Fe<sub>2</sub>Pd<sub>9</sub>Bi (space group I4/mmm), I4/mmm ordering, 67% unlike pairs | r²SCAN (remark: not the ground state) | average volume per atom 15 Å3/atom
Li<sub>3</sub>CuGa<sub>4</sub>Si<sub>8</sub>O<sub>24</sub> (space group C2) | HSE | average volume per atom 10 Å3/atom
Rb<sub>3</sub>RhO<sub>4</sub> (space group I4/mmm), -3% [100] uniaxial strain, lateral dimensions fixed | v2-sregTM | electronic density of states near the Fermi level (within about 0.2 eV) 0.332 states/eV per atom | near-E<sub>F</sub> spin polarization 99.56 % | highest spin moment of any atom 0.913 Bohr magnetons
MgZn3Te4 (space group I-42m) | r2SCAN and r2SCAN+rVV10 (remark: signs depend on the cell's orientation) | Pockels tensor component r<sub>63</sub> (electronic part) 3.08 pm/V | Pockels tensor component r<sub>41</sub> (electronic part) 3.09 pm/V
amorphous Se<sub>0.43</sub>Si<sub>0.32</sub>Ge<sub>0.25</sub> | r2SCAN+rVV10 (remark: a learned potential made the glass; its conductivities tend to be high) | Cahill-Pohl minimum thermal conductivity at 300 K 0.46 W/mK | Cahill-Pohl minimum thermal conductivity at high temperature 0.48 W/mK | longitudinal elastic wave speed 3.51 km/s | transverse acoustic velocity 2.01 km/s
BaPd<sub>2</sub>Sn<sub>2</sub> (space group C2/m) | GGA-PBEsol | electronic density of states near the Fermi level (within about 0.2 eV) 0.553 states/eV per atom | polarization-averaged intraband plasma energy 4.307 eV | orientationally averaged ρλ figure of merit 16.58 10⁻¹⁶ Ω m²
GeSb2Se5 (space group R-3m) | r2SCAN+rVV10 | magnetic moment 0.0 μB/atom
Hg<sub>2</sub>SeIBr (space group C2/m) | r2SCAN+rVV10 | mean Bader basin volume V<sub>Bader</sub> of Hg 26.3 Å^3 | mean Bader basin volume V<sub>Bader</sub> of Se 29.9 Å^3 | mean Bader basin volume V<sub>Bader</sub> of I 45.1 Å^3 | mean Bader basin volume V<sub>Bader</sub> of Br 35.3 Å^3
amorphous Se<sub>0.68</sub>Te<sub>0.27</sub>As<sub>0.05</sub> | r2SCAN+rVV10 (remark: a learned potential made the glass) | mean Born effective charge of arsenic 1.77 e | mean Born effective charge of selenium -0.52 e | mean Born effective charge of tellurium 0.91 e
BaNiIrGe2 (space group I-4m2) | r²SCAN | principal EFG component V<sub>zz</sub> at the Ba site -9.97 ×10²¹ V/m² | EFG asymmetry parameter η at the Ba site 0.00 | magnitude of e²qQ/h at the Ba site 56.9 MHz | highest NQR transition frequency for Ba 28.4 MHz | principal EFG component V<sub>zz</sub> at the Ni site -0.74 ×10²¹ V/m² | EFG asymmetry parameter η at the Ni site 0.00
amorphous In75Hf25 oxide | r2SCAN+rVV10 (remark: a learned potential made the glass) | optical dielectric constant 4.40 | static dielectric constant ε<sub>0</sub> 17.8
Fe₂TeSeS₂ (space group Pm) | r²SCAN | average volume per atom 16 Å3/atom
C15H21NO2 (space group P-1) | r2SCAN+rVV10 | electron effective mass m* 9.10 m_0
Sr<sub>10</sub>Ge<sub>6</sub>F (space group I-42m) | r²SCAN (remark: metallic, and in good metals electrons carry most of the heat) | B/G 1.45 | v<sub>l</sub> 3.97 km/s | S-wave velocity V<sub>S</sub> 2.38 km/s | mean acoustic wave velocity 2.64 km/s | Debye temperature T<sub>D</sub> 251 K | amorphous limit of the lattice thermal conductivity 0.50 W/mK
CoIr3 (space group Pm-3m) | r2SCAN + SOC | magnetocrystalline anisotropy constant 6.17 MJ/m³ | MCA energy 2.1 meV per magnetic atom
K2SiC23N(PF6)F6 (space group P1) | r2SCAN+rVV10 | bulk elastic modulus 85 GPa
ScV<sub>4</sub>Ru<sub>5</sub> (space group P4/mmm) | r²SCAN | calculated E<sub>gap</sub> 0.0 eV
La<sub>3</sub>CoInS<sub>7</sub> (space group P6<sub>3</sub>), spin-restricted | r²SCAN (remark: doubtful: it includes the strain energy of another functional's geometry) | relative energy (reference: run with ferromagnetic initial moments) 301.3 meV per Co atom
cristobalite-like boron phosphate, O-site vacancy | r2SCAN with HSE06 band edges (remark: further charges may be stable) | full width at half maximum of the emission band at 300 K for electron capture at charge +1 1.15 eV
CaGe(BO<sub>3</sub>)<sub>2</sub> (space group R-3), holes | r2SCAN + SOC | Seebeck coefficient at 300 K and a carrier concentration of 1e+18 cm⁻³ 798 μV/K | Seebeck coefficient at 300 K and a carrier concentration of 1e+19 cm⁻³ 600 μV/K | Seebeck coefficient at 300 K and a carrier concentration of 1e+20 cm⁻³ 402 μV/K | Seebeck coefficient at 300 K and a carrier concentration of 1e+21 cm⁻³ 209 μV/K
BiSb<sub>3</sub>Te<sub>6</sub> (space group R-3m), Te-site vacancy, Wyck. 18h, x/a = 0.16, y/b = 0.84, z/c = 0.12, allowed chemical potentials that minimize the defect's E<sub>f</sub> | r2SCAN+rVV10 with HSE06 band edges (remark: further charges may be stable) | defect formation energy at the valence band maximum (q = +2) 1.17 eV | defect formation energy at the valence band maximum (q = +1) 1.46 eV | defect formation energy at the valence band maximum (q = 0) 1.51 eV | defect formation energy at the valence band maximum (q = -2) 1.77 eV
Cu<sub>3</sub>Ga<sub>3</sub>Te<sub>4</sub>Se<sub>2</sub> (space group C2), Cu-site vacancy, 4c site (0.04, 0, 0.29) | r2SCAN+rVV10 with HSE06 band edges | (0/-) charge transition level above the VBM 0.03 eV | (0/-) charge transition level below the CBM 1.28 eV
Sc<sub>5</sub>ZrNi<sub>4</sub> (space group P4/mmm) | r²SCAN | relative change in magnetic moment per unit volumetric strain, (dM/M)/(dV/V) 18.7 | bulk modulus (K) 99.9 GPa
Na2FeSn(PO4)3 (space group C2) | r2SCAN+U | mean Bader basin volume V<sub>Bader</sub> of Na 8.7 Å^3 | mean Bader basin volume V<sub>Bader</sub> of Fe 7.5 Å^3 | mean Bader basin volume V<sub>Bader</sub> of Sn 9.4 Å^3 | mean Bader basin volume V<sub>Bader</sub> of P 2.8 Å^3 | mean Bader basin volume V<sub>Bader</sub> of O 16.1 Å^3
IGZO (space group P2/m), defect pair of an O-site vacancy and N on the O site, atomically ordered alloy | HSE (remark: the host may rearrange around N_O–v_O(+7); N_O–v_O(+7) may not be converged) | net spin moment at charge +7 0 Bohr magnetons
indium(III) selenide (space group R-3c) | r2SCAN+rVV10 | D(E<sub>F</sub>) 0.006 per eV per atom
AsClF2 (space group Ama2) | r2SCAN+rVV10 | electron effective mass m<sub>n</sub>* (density of states) 0.95 m_0 | effective density of states in the conduction band at 300 K 2.3e+19 cm^-3 | spacing of the two lowest CBs 0.28 eV | effective mass of a hole (m*<sub>h</sub>) 3.3 m_0 | valence-band density-of-states effective mass 5.5 m_0 | hole effective density of states (Nv) at 300 K 3.2e+20 cm^-3
perovskite PbRuO<sub>3</sub> (space group Pnma) | r²SCAN | mean Bader basin volume V<sub>Bader</sub> of Pb 18.2 Å^3 | mean Bader basin volume V<sub>Bader</sub> of Ru 10.5 Å^3 | mean Bader basin volume V<sub>Bader</sub> of O 11.0 Å^3
InGa<sub>2</sub> (space group C2/m) | GGA-PBEsol | a-axis length 4.547 Å | unit cell dimension b 4.540 Å | c lattice constant 6.324 Å | calculated density 6.911 g cm⁻³ | mean nearest-neighbour distance 2.914 Å | mean nearest-neighbour (NN) distance of gallium for a coordination number of 13 3.107 Å
RuPb₂F₈ (space group C2/m, no. 12) | r²SCAN | unsigned on-site spin magnetic moment (Ru, w/ SOC) 1.14 Bohr magnetons
Rb<sub>3</sub>NaU<sub>2</sub>Se<sub>6</sub> (space group C2/m) | r2SCAN+rVV10 | mean Bader basin volume V<sub>Bader</sub> of Rb 28.6 Å^3 | mean Bader basin volume V<sub>Bader</sub> of Na 9.9 Å^3 | mean Bader basin volume V<sub>Bader</sub> of U 21.2 Å^3 | mean Bader basin volume V<sub>Bader</sub> of Se 39.1 Å^3
Ag<sub>2</sub>VF<sub>6</sub>(101) (space group P4<sub>2</sub>/mnm), terminated by Ag over F, from the bulk band edges | r2SCAN+U | conduction band minimum below the vacuum level 5.7 eV